Q: What does SevenNet-0 (machine-learned potential) give for LiTa<sub>3</sub>O<sub>8</sub> [Cm]?
A: The volume of the conventional unit cell is 330.6 Å³ and the number of formula units Z is 2.

Q: What does PET-OMAD-S (machine-learned potential) give for Mg5SeTe4 [I-4m2]?
A: The volume of the conventional unit cell is 635.5 Å³ and the number of atoms in the cell is 20.

Q: What does DFT (LDA) give for layered hexagonal scandium(III) nitride?
A: The volume of the conventional unit cell (Z = 2) is 51.52 Å³.

Task: estimate the DFT (PBEsol) result for Ta2CSi [Pmn21].
Answer: volume of the conventional unit cell (Z = 2) 110.8 Å³

Task: estimate the DFT (r2SCAN) result for Zr<sub>2</sub>Ga [I4/mcm].
Answer: volume of the conventional unit cell (Z = 4) 244.1 Å³

Q: What does LDA+U give for Sr3Zn3BiAs2H3 [R3]?
A: The volume of the conventional unit cell (hexagonal axes, Z = 3) is 658.8 Å³.

Q: What does DFT (PBEsol) give for WMoO<sub>6</sub> [P4mm]?
A: The volume of the conventional unit cell (8 atoms) is 111.5 Å³.

Q: What does EAM (force field) give for WMo<sub>2</sub> [I4/mmm]?
A: The volume of the conventional unit cell (6 atoms) is 94.80 Å³ and the volume per atom is 15.80 Å³.

Q: What does DFT (r2SCAN) give for CaMg<sub>3</sub>Te<sub>4</sub> [P-43m]?
A: The volume of the conventional unit cell is 290.3 Å³, the number of atoms in the cell is 8 and the volume per atom is 36.29 Å³.

Q: What does DFT (r2SCAN) give for TaWMoCr [F-43m]?
A: The volume of the conventional unit cell is 242.9 Å³ and the number of atoms in the cell is 16.

Q: What does WC give for ZnGa2SnN4 [Pmm2]?
A: The volume of the conventional unit cell is 101.1 Å³ and the number of formula units Z is 1.

Task: estimate the DFT (PBEsol) result for Sr<sub>3</sub>Ca<sub>3</sub>As<sub>4</sub>N<sub>2</sub> [P-62m].
Answer: volume of the conventional unit cell (12 atoms) 288.4 Å³

Task: estimate the r2SCAN+D3(BJ) result for titanium disulphide [P6<sub>3</sub>mc].
Answer: volume of the conventional unit cell 116.5 Å³ and number of formula units Z 2

Task: estimate the DFT (PBEsol) result for SrZrWO6 [P312].
Answer: volume of the conventional unit cell 130.0 Å³, number of atoms in the cell 9 and volume per atom 14.45 Å³

Q: What does DFT (PBEsol) give for chalcopyrite silver gallium disulfide [I-42d]?
A: The volume of the conventional unit cell (16 atoms) is 334.9 Å³ and the volume per atom is 20.93 Å³.

Task: estimate the DFT (r2SCAN) result for Si<sub>5</sub>Ge<sub>4</sub>Sn [Imm2].
Answer: volume of the conventional unit cell 448.5 Å³, number of atoms in the cell 20 and volume per atom 22.42 Å³

Task: estimate the DFT (PBE) result for Ni<sub>3</sub>Pt [R-3m].
Answer: volume of the conventional unit cell (hexagonal axes) 149.2 Å³ and number of atoms in the cell 12

Task: estimate the DFT (r2SCAN) result for Eu<sub>3</sub>ReO<sub>6</sub>(BO<sub>3</sub>) [P6<sub>3</sub>].
Answer: volume of the conventional unit cell 358.4 Å³ and number of atoms in the cell 28

Q: What does SevenNet-0 (machine-learned potential) give for TiAu<sub>4</sub> [I4/m]?
A: The volume of the conventional unit cell is 174.9 Å³, the number of atoms in the cell is 10 and the volume per atom is 17.49 Å³.

Task: estimate the MACE-MPA-0 (machine-learned potential) result for Mg<sub>2</sub>Ag<sub>2</sub>BiSb [Imma].
Answer: volume of the conventional unit cell (24 atoms) 556.6 Å³

Task: estimate the WC result for Ag<sub>3</sub>PO<sub>3</sub> [R3c].
Answer: volume of the conventional unit cell (hexagonal axes, 42 atoms) 557.9 Å³

Task: estimate the DFT (r2SCAN) result for HfMoPt4 [Pmmm].
Answer: volume of the conventional unit cell 95.52 Å³, number of atoms in the cell 6 and volume per atom 15.92 Å³

Q: What does TPSS give for vanadium hemicarbide [P-3m1]?
A: The volume of the conventional unit cell is 32.27 Å³, the number of atoms in the cell is 3 and the volume per atom is 10.76 Å³.

Task: estimate the DFT (PBEsol) result for antifluorite dipotassium telluride.
Answer: volume of the conventional unit cell (12 atoms) 531.4 Å³